{"compound": "Cr3As7", "space_group": "Im-3m", "system": "double counting: fixed, bands: pbesol, kelvin: 600", "method": "PBEsol+DMFT at 600 K with a fixed double counting", "magnetic ions' share of the states at the poorer edge of the gap by DMFT, taken as 0 if there is no gap or a wide band sets it [%]": 0.00}
{"compound": "MnPd7", "space_group": "Fm-3m", "system": "double counting: fixed, kelvin: 600", "method": "r2SCAN+DMFT at 600 K with a fixed double counting", "magnetic ions' share of the states at the poorer edge of the gap by DMFT, taken as 0 if there is no gap or a wide band sets it [%]": 0.00}
{"compound": "Mn1 S2", "space_group": "I4̄2d, tetragonal", "system": "double counting: fixed, bands: r2scan, kelvin: 600", "method": "r2SCAN+DMFT at 600 K with a fixed double counting", "magnetic ions' share of the states at the poorer edge of the gap by DMFT, taken as 0 if there is no gap or a wide band sets it [%]": 0.00}
{"compound": "Ni3Pt", "space_group": "P63/mmc", "system": "double counting: fixed, bands: r2scan, kelvin: 600", "method": "r2SCAN+DMFT at 600 K with a fixed double counting", "magnetic ions' share of the states at the poorer edge of the gap by DMFT, taken as 0 if there is no gap or a wide band sets it [%]": 0.00}
{"compound": "Fe14GaSi", "space_group": "P4/mmm", "method": "PBEsol+DMFT at 600 K with a fixed double counting", "magnetic ions' share of the states at the poorer edge of the gap by DMFT, taken as 0 if there is no gap or a wide band sets it [%]": 0.00, "mean lasting moment of the Fe atoms by DMFT [μB]": 1.60}
{"compound": "N1 Na2 Ni1", "space_group": "P3̄m1, trigonal", "system": "double counting: fixed, bands: r2scan, kelvin: 600", "method": "r2SCAN+DMFT at 600 K with a fixed double counting", "magnetic ions' share of the states at the poorer edge of the gap by DMFT, taken as 0 if there is no gap or a wide band sets it [%]": 0.00}
{"compound": "Au1 Ni3 S4", "space_group": "R3̄m, rhombohedral", "system": "u: 9.5, double counting: fixed, bands: pbesol, kelvin: 600", "method": "PBEsol+DMFT at 600 K with U = 9.5 eV and a fixed double counting", "magnetic ions' share of the states at the poorer edge of the gap by DMFT, taken as 0 if there is no gap or a wide band sets it [%]": 0.00}
{"compound": "CaFe5As3", "space_group": "P21/m", "method": "r2SCAN+DMFT at 600 K with a fixed double counting", "magnetic ions' share of the states at the poorer edge of the gap by DMFT, taken as 0 if there is no gap or a wide band sets it [%]": 0.00}
{"compound": "Al16 Hf6 Rh7", "space_group": "Fm3̄m, cubic", "method": "PBEsol+DMFT at 600 K with a fixed double counting", "magnetic ions' share of the states at the poorer edge of the gap by DMFT, taken as 0 if there is no gap or a wide band sets it [%]": 0.00}
{"compound": "As2 Cr1 Zr1", "space_group": "P3̄m1, trigonal", "method": "r2SCAN+DMFT at 600 K with a fixed double counting", "magnetic ions' share of the states at the poorer edge of the gap by DMFT, taken as 0 if there is no gap or a wide band sets it [%]": 0.00}
{"compound": "Fe4 Ni2 Sc2 Si6 Y1", "space_group": "I4/mmm, tetragonal", "system": "double counting: fixed, bands: pbesol, kelvin: 300", "method": "PBEsol+DMFT at 300 K with a fixed double counting", "magnetic ions' share of the states at the poorer edge of the gap by DMFT, taken as 0 if there is no gap or a wide band sets it [%]": 0.00}
{"compound": "Dy2 Mo2 O7", "space_group": "Fd3̄m, cubic", "system": "j: 0.2, double counting: following, bands: pbesol, kelvin: 600", "method": "PBEsol+DMFT at 600 K with J = 0.2 eV", "remark": "4f levels left out", "magnetic ions' share of the states at the poorer edge of the gap by DMFT, taken as 0 if there is no gap or a wide band sets it [%]": 0.00}
{"compound": "Al1 Hf1 Mn3 Nb1", "space_group": "P6₃mc, hexagonal", "system": "double counting: fixed, bands: r2scan, kelvin: 600", "method": "r2SCAN+DMFT at 600 K with a fixed double counting", "magnetic ions' share of the states at the poorer edge of the gap by DMFT, taken as 0 if there is no gap or a wide band sets it [%]": 0.00}
{"compound": "Ge1 Mn2 V1", "space_group": "Fm3̄m, cubic", "system": "j: 0.9, double counting: fixed, bands: r2scan, kelvin: 600", "method": "r2SCAN+DMFT at 600 K with J = 0.9 eV and a fixed double counting", "magnetic ions' share of the states at the poorer edge of the gap by DMFT, taken as 0 if there is no gap or a wide band sets it [%]": 0.00}
{"compound": "Fe6Ga5", "space_group": "C2/m", "method": "PBEsol+DMFT at 600 K with a fixed double counting", "magnetic ions' share of the states at the poorer edge of the gap by DMFT, taken as 0 if there is no gap or a wide band sets it [%]": 0.00, "mean lasting moment of the Fe atoms by DMFT [μB]": 1.54}
{"compound": "Nb3 O10 Tc1", "space_group": "I4/mmm, tetragonal", "system": "double counting: following, bands: pbesol, kelvin: 600", "method": "PBEsol+DMFT at 600 K", "magnetic ions' share of the states at the poorer edge of the gap by DMFT, taken as 0 if there is no gap or a wide band sets it [%]": 0.00}
{"compound": "Ti8AlC4", "space_group": "I4/m", "method": "r2SCAN+DMFT at 600 K with a fixed double counting", "magnetic ions' share of the states at the poorer edge of the gap by DMFT, taken as 0 if there is no gap or a wide band sets it [%]": 0.00}
{"compound": "C3 Mn5 V1", "space_group": "P2/m, monoclinic", "system": "double counting: fixed, bands: pbesol, kelvin: 600", "method": "PBEsol+DMFT at 600 K with a fixed double counting", "magnetic ions' share of the states at the poorer edge of the gap by DMFT, taken as 0 if there is no gap or a wide band sets it [%]": 0.00}
{"compound": "Ti₄SiC₃ MAX phase", "system": "double counting: fixed, bands: r2scan, kelvin: 600", "method": "r2SCAN+DMFT at 600 K with a fixed double counting", "magnetic ions' share of the states at the poorer edge of the gap by DMFT, taken as 0 if there is no gap or a wide band sets it [%]": 0.00}
{"compound": "Ir3 Mn1", "space_group": "Pm3̄m, cubic", "method": "r2SCAN+DMFT at 600 K with a fixed double counting", "magnetic ions' share of the states at the poorer edge of the gap by DMFT, taken as 0 if there is no gap or a wide band sets it [%]": 0.00}
{"compound": "ZrNb2Fe4Ni", "space_group": "R3m", "system": "double counting: fixed, bands: pbesol, kelvin: 600", "method": "PBEsol+DMFT at 600 K with a fixed double counting", "magnetic ions' share of the states at the poorer edge of the gap by DMFT, taken as 0 if there is no gap or a wide band sets it [%]": 0.00}
{"compound": "gamma2-Mn₅Al₈", "space_group": "R3m, rhombohedral", "method": "PBEsol+DMFT at 600 K with a fixed double counting", "magnetic ions' share of the states at the poorer edge of the gap by DMFT, taken as 0 if there is no gap or a wide band sets it [%]": 0.00}
{"compound": "P4 Pd2 Ra1", "space_group": "I4/mmm, tetragonal", "method": "PBEsol+DMFT at 600 K with a fixed double counting", "magnetic ions' share of the states at the poorer edge of the gap by DMFT, taken as 0 if there is no gap or a wide band sets it [%]": 0.00}
{"compound": "LiBa3RuNb4O15", "space_group": "Pmc21", "method": "PBEsol+DMFT at 600 K", "magnetic ions' share of the states at the poorer edge of the gap by DMFT, taken as 0 if there is no gap or a wide band sets it [%]": 0.00}
{"compound": "Al1 Co4 Mo1 Ti2", "space_group": "P4/mmm, tetragonal", "system": "double counting: fixed, bands: pbesol, kelvin: 600", "method": "PBEsol+DMFT at 600 K with a fixed double counting", "magnetic ions' share of the states at the poorer edge of the gap by DMFT, taken as 0 if there is no gap or a wide band sets it [%]": 0.00}
{"compound": "Sr2CoPd2Si", "space_group": "C2/m", "system": "double counting: fixed, bands: pbesol, kelvin: 600", "method": "PBEsol+DMFT at 600 K with a fixed double counting", "magnetic ions' share of the states at the poorer edge of the gap by DMFT, taken as 0 if there is no gap or a wide band sets it [%]": 0.00}
{"compound": "Cr6 Sb1 Se5", "space_group": "P6̄2m, hexagonal", "method": "PBEsol+DMFT at 600 K with a fixed double counting", "magnetic ions' share of the states at the poorer edge of the gap by DMFT, taken as 0 if there is no gap or a wide band sets it [%]": 0.00, "mean lasting moment of the Cr atoms by DMFT [μB]": 3.94}
{"compound": "Co1 Fe2 Sb3 Ta2 V1", "space_group": "P3m1, trigonal", "system": "j: 0.3, double counting: fixed, bands: r2scan, kelvin: 600", "method": "r2SCAN+DMFT at 600 K with J = 0.3 eV and a fixed double counting", "magnetic ions' share of the states at the poorer edge of the gap by DMFT, taken as 0 if there is no gap or a wide band sets it [%]": 0.00}
{"compound": "Nb1 Ni1 O6 Sr2", "space_group": "I4/m, tetragonal", "method": "PBEsol+DMFT at 600 K", "magnetic ions' share of the states at the poorer edge of the gap by DMFT, taken as 0 if there is no gap or a wide band sets it [%]": 0.00}
{"compound": "B6 Co21 Sn2", "space_group": "Fm3̄m, cubic", "system": "double counting: fixed, bands: pbesol, kelvin: 300", "method": "PBEsol+DMFT at 300 K with a fixed double counting", "magnetic ions' share of the states at the poorer edge of the gap by DMFT, taken as 0 if there is no gap or a wide band sets it [%]": 0.00}
{"compound": "MgMo2O4", "space_group": "Fd-3m", "system": "u: 4.0, double counting: following, bands: r2scan, kelvin: 600", "method": "r2SCAN+DMFT at 600 K with U = 4 eV", "magnetic ions' share of the states at the poorer edge of the gap by DMFT, taken as 0 if there is no gap or a wide band sets it [%]": 0.00}
{"compound": "Fe1 Ge1 Mn1", "space_group": "P3̄m1, trigonal", "system": "double counting: fixed, kelvin: 600", "method": "r2SCAN+DMFT at 600 K with a fixed double counting", "magnetic ions' share of the states at the poorer edge of the gap by DMFT, taken as 0 if there is no gap or a wide band sets it [%]": 0.00}